Ni2Zn [C2/m] was studied in r2SCAN meta-GGA, where its maximum ρλ over the transport axes equals 10.1 ×10⁻¹⁶ Ω m² and its spin polarization of the current equals 34 %.
ordered Ge0.625Si0.375 [P-4m2] was studied in DFT (PBEsol), where its lowest optical-branch frequency at the BZ center (negative for an imaginary mode) equals 68.53 cm^-1, its lattice thermal conductivity (κxx + κyy + κzz)/3 at 300 K equals 33.05 W/(m K), its phonon thermal conductivity perpendicular to the c-axis at 300 K equals 36.37 W/(m K), its lattice thermal conductivity κL along c at 300 K equals 26.39 W/(m K) and its direction-averaged lattice contribution to the thermal conductivity at 300 K with every element isotopically pure equals 36.08 W/(m K).
Within r2SCAN meta-GGA, CrPd5Cu2 [Pbam] is found to have an average volume per atom of 14.0 Å³/atom.
Within r2SCAN meta-GGA, a neutral Si vacancy (V_{Si}) in Sr2Pt3ZnSi4 [P-4m2] (site 2g at 0 0.5 0.87, Si-rich) is found to have an E_f (unrelaxed) of 2.15 eV and a change in net magnetisation of 0.0 Bohr magnetons.
ordered Sn0.5Ge0.5O2 [Cmmm] (temperature: 300) was studied in Boltzmann equation in r2SCAN, where its mean κ_lat at T = 300 K obtained by solving the phonon Boltzmann equation with r2SCAN force constants equals 32.98 W/(m K), its lattice thermal conductivity along the least conductive direction at 300 K (r2SCAN) equals 26.3 W/(m K), its κph anisotropy ratio (max/min, 300 K, r2SCAN-BTE) equals 1.45, its r2SCAN Boltzmann-equation mean phonon linewidth relative to frequency at 300 K equals 1.05 % and its r2SCAN BTE coherent share of κ_lat at 300 K equals 0.82 %.
Within r2SCAN meta-GGA, MgAlGaO4 [Imma] is found to have an enthalpy of formation of -2.81 eV per atom.
Within r2SCAN+rVV10, Lu3CuS5 [P2/m] is found to have a mass density of 6.36 g cm⁻³, an energy above the convex hull of competing phases of 55 meV/atom and a cohesive energy Ec of 5.62 eV per atom.
Within DFT (PBEsol), MgIn2Se2Te2 [C2] (-3.6% biaxial strain in the (001) plane) is found to have a calculated direct band gap of 0.780 eV.
Be3N2 [Ia-3] was studied in r2SCAN meta-GGA, where its position of the strongest infrared absorption band equals 699 cm^-1, its integrated IR intensity (strongest peak) equals 3637 km/mol, its total infrared absorption intensity equals 5676 km/mol and its max. polar LO freq. equals 1070 cm^-1.
Within HSE06 hybrid DFT, a BaMnP2O7(001) slab [P-1] (top layer BaO, then PO2, from the bulk band edges) is found to have a surface electron affinity χ of 0.47 eV.
CaCrP4O12 [C2/c] was studied in r2SCAN+U, where its elastic stiffness constant C11 equals 51.0 GPa, its elastic stiffness constant C12 equals 28.1 GPa, its elastic stiffness constant C13 equals 29.6 GPa, its elastic stiffness constant C22 equals 91.3 GPa, its elastic stiffness constant C23 equals 47.9 GPa and its elastic stiffness constant C33 equals 61.5 GPa.
R3m GeTe(11-20) on R-3m Bi2Se3(0001) was studied in r2SCAN+rVV10, where its W_sep equals 0.284 J m⁻² and its shortest distance across the interface equals 3.14 Å.
Within r2SCAN+D3(BJ), a TiVO4(110) slab [C2221] (9.2 Å film) is found to have a calculated energy gap of 0.37 eV.
BaPt5Ga3 [Cmcm] was studied in r2SCAN meta-GGA, where its average Bader volume of Ba equals 25.6 Å³, its average Bader volume of Pt equals 21.3 Å³ and its average Bader volume of Ga equals 12.7 Å³.
Within HSE06 hybrid DFT, TlSrSCl [R3m] is found to have a calculated energy gap of 3.54 eV.
Within r2SCAN meta-GGA, a MnAl(001) slab [Pmma] (top layer Mn, then 2 Al) is found to have an outward relaxation of surface Mn atoms relative to the slab center of 0.07 Å.